{"formula": "Pb₂K₂Te₃", "sg": "R3, rhombohedral", "xc": "r2SCAN", "cell volume (hexagonal axes) [Å³]": 1631, "number of atoms in the cell": 42, "volume per atom [Å³]": 38.84}
{"formula": "CaSrSCl₂", "sg": "P2/m, monoclinic", "xc": "r2SCAN+D3(BJ)", "cell volume V [Å³]": 275.1, "number of atoms in the cell": 10, "volume per atom [Å³]": 27.51}